First-principles data

We ran r2SCAN on SnTa$_3$ in Pm$\bar{3}$n, no. 223 (ε_[111] = -1%, uniaxial) (remark: doubtful: the k-mesh, or the interpolation on it, may be too coarse) and found that its average transverse strain is 0.512 %.
When chalcopyrite copper aluminum diselenide (ε_[001] = +0.5%, uniaxial) is calculated with HSE06, the average transverse strain is -0.205 %.
We ran r2SCAN on SnLa$_2$SrO$_6$ in R$\bar{3}$, no. 148 (ε_[11$\bar{2}$0] = -1.5%, uniaxial) and found that its average transverse strain is 0.471 %.